Simulation summary

Crystal & Case & Theory & Remark & Total magnetic moment in charge state +2 [Bohr magnetons] & Total magnetic moment in charge state -1 [Bohr magnetons] & Total magnetic moment in charge state -2 [Bohr magnetons] \\
\hline
sinoite (disilicon dinitride oxide) & complex of a fluorine substitutional on oxygen and a missing nitrogen atom & HSE06 hybrid DFT & F_O–v_N can rearrange into a lower defect & 0 & 1 & 0 \\